Simulation summary

Ga2S2Te (I41md)
functional: r2SCAN meta-GGA
hole Fröhlich polaron binding energy: 50 meV
electron Fröhlich polaron binding energy: 22 meV

Zn4TeSe3 (P-43m)
functional: r2SCAN meta-GGA
hole Fröhlich polaron binding energy: 22 meV
electron Fröhlich polaron binding energy: 10 meV

arsenopyrite-type RhP2 (P21/c)
functional: r2SCAN meta-GGA
hole Fröhlich polaron binding energy: 6 meV
electron Fröhlich polaron binding energy: 13 meV